Simulation summary

La3Al5O12 in Ia-3d, #230, absolute temperature 300 K; r2SCAN meta-GGA; frequency at 50% cumulative lattice thermal conductivity: 55 cm^-1; frequency at 90% cumulative lattice thermal conductivity: 144 cm^-1
wurtzite CdTe in P63mc, at 300 K; r²SCAN+rVV10; lattice thermal conductivity along the a axis: 3.9 W/m·K; phonon thermal conductivity along b: 3.9 W/m·K; c-axis lattice thermal conductivity: 4.2 W/m·K; vs lab value: CdTe (F-43m): thermal conductivity = 6 W/(m K) (300 K), thermal conductivity = 6.3 W/(m K)
IrSn2(110) slab in Fm-3m, #225, top layer a half layer of IrSn2, then IrSn2; r2SCAN meta-GGA; γ_surf: 0.97 J m-2
La3RuSn in Pm-3m, #221; SOGGA; electronic density of states near the Fermi level (within about 0.2 eV): 0.574 states/eV per atom; Hill shear modulus: 29.26 GPa; Young's modulus E in the Hill approximation: 75.67 GPa; elastic modulus C11: 109.0 GPa; elastic modulus C12: 36.96 GPa; elastic modulus C44: 25.44 GPa